r2SCAN gives rankinite (Ca<sub>3</sub>Si<sub>2</sub>O<sub>7</sub>) an electron effective mass m<sub>e</sub>* at 4° from a of 0.54 m_0, an effective electron mass in the b direction of 0.56 m_0 and a m<sub>e</sub>* (4° from c*) of 0.57 m_0.

r2SCAN gives monoclinic Ba<sub>2</sub>GeTe<sub>2</sub>Se<sub>2</sub> (10-1) (P2<sub>1</sub>/m, monoclinic) (remark: on (10−1), nearest to Te) an E<sub>a</sub>(CH<sub>4</sub>* dissociation, r2SCAN) of 3.50 eV, a dissociative adsorption barrier of gas-phase CH<sub>4</sub> (r2SCAN) of 3.354 eV and a r2SCAN TS energy for CH<sub>4</sub> dissociation relative to the gas-phase molecule and clean surface of 3.35 eV.

HSE06+SOC gives valence-band holes in orthorhombic BaAl<sub>2</sub>Te<sub>2</sub>Se<sub>2</sub> (Cccm, orthorhombic) a 900 K Seebeck coefficient when doped to 1e+18 carriers per cubic centimeter of 655 μV K⁻¹, a 900 K Seebeck coefficient when doped to 1e+19 carriers per cubic centimeter of 457 μV K⁻¹, a 900 K Seebeck coefficient when doped to 1e+20 carriers per cubic centimeter of 263 μV K⁻¹ and a 900 K Seebeck coefficient when doped to 1e+21 carriers per cubic centimeter of 98 μV K⁻¹.

r2SCAN+rVV10 predicts that monoclinic Rb<sub>5</sub>KCl<sub>6</sub> (C2/m, monoclinic) has a computed band gap of 5.56 eV.

r2SCAN with HSE06 band edges gives F on the O site in monoclinic Pb<sub>5</sub>Zr<sub>4</sub>TiO<sub>15</sub> (Cm, monoclinic) (Wyckoff position 4b at (0.17, 0.24, 0.32), most favourable chemical potential limit for the defect) (remark: further charges may be stable) a formation energy in the +1 charge state with the Fermi level at the valence band maximum of -2.27 eV.

r2SCAN predicts that monoclinic W<sub>2</sub>MoN<sub>5</sub> (Cm, monoclinic) has a formation enthalpy of -0.44 eV/atom.

r2SCAN+rVV10 gives monoclinic C<sub>12</sub>H<sub>8</sub>N<sub>2</sub>O<sub>5</sub> (C2/c, monoclinic) a V/N of 9.9 Å³/atom.

r2SCAN predicts that TiGe<sub>2</sub> on a 6H-SiC(000-1) substrate has an interfacial energy per unit area (γ<sub>int</sub>) of 1.34 J m-2.